First-principles data

When strontium zinc oxide (SrZnO2) [P3121, No. 152] is calculated with rigid-ion Morse (force field), the conventional cell volume (Z = 3) is 185.6 Å³.
We ran HSE06+D3 on AgPbOBr [P4/nmm, No. 129] and found that its conventional cell volume is 202.5 Å³, its number of formula units Z is 2 and its volume per atom is 25.31 Å³.
When InAu7O4 [C2/m] is calculated with vdW-DF2, the conventional cell volume is 506.5 Å³ and the number of atoms in the cell is 24.
When Sn3SiGe [Imm2, No. 44] is calculated with GGA-PBEsol, the conventional cell volume (20 atoms) is 573.1 Å³ and the volume per atom is 28.66 Å³.
We ran r²SCAN+rVV10 on Mg2PBr [P3m1, No. 156] and found that its conventional cell volume (4 atoms) is 91.12 Å³.
When rocksalt sodium bromide is calculated with PET-OMAD-S (machine-learned potential), the conventional cell volume (Z = 4) is 208.9 Å³.
We ran GGA-PBEsol on Eu3O2S [P-3m1, No. 164] and found that its conventional cell volume (6 atoms) is 106.1 Å³.
When Ga2AlAs3 [I-4m2] is calculated with r²SCAN+rVV10, the conventional cell volume is 271.0 Å³ and the number of atoms in the cell is 12.